Calculated properties

When TlBaAcCuO5 (space group P21) is calculated with r2SCAN, the cell volume V (18 atoms) is 277.2 Å³.
We ran r2SCAN on Sr2ZnRhO6 (space group R-3, #148) and found that its volume of the unit cell (hexagonal axes) is 367.2 Å³ and its number of formula units Z is 3.
When BiRuSe (space group P21/c) is calculated with r2SCAN+rVV10, the unit cell volume is 251.4 Å³ and the number of atoms in the cell is 12.
We ran r2SCAN on Bi3OsO8 (space group P-1, #2) and found that its cell volume V (Z = 2) is 329.5 Å³ and its volume per atom is 13.73 Å³.
When Nb4Tc2O15 (space group C2/c, #15) is calculated with r2SCAN, the unit cell volume (84 atoms) is 985.3 Å³.
When Nb5Ru6Au (space group Immm, #71) is calculated with r2SCAN, the unit cell volume is 377.5 Å³, the number of formula units Z is 2 and the volume per atom is 15.73 Å³.
We ran PBE on BeMgZnTe3 (space group P3m1, #156) and found that its cell volume is 171.9 Å³ and its number of atoms in the cell is 6.
We ran r2SCAN on VMnIrRh (space group Pmmm, #47) (remark: doubtful) and found that its unit cell volume is 54.29 Å³ and its number of formula units Z is 1.